Calculated properties

Formula  Symmetry  Functional  Onset of direct absorption at 10 per μm [eV]  Direct absorption at 589 nm [per μm]  Efficiency of an ideal solar cell 0.5 μm thick by direct absorption [%]
Cs2CuCmBr6  #225  r²SCAN+rVV10 shifted to the HSE06 gap  4.47  0.00  0.0
Li5InCl8  #216  r²SCAN shifted to the HSE06 gap  5.93  0.00  0.0
Li2NiMn3O8  P4332  r²SCAN+U shifted to the HSE06 gap  3.77  0.00  0.8
Rb2ZrBr8  #12  r²SCAN+rVV10 shifted to the HSE06 gap  3.46  0.00  2.4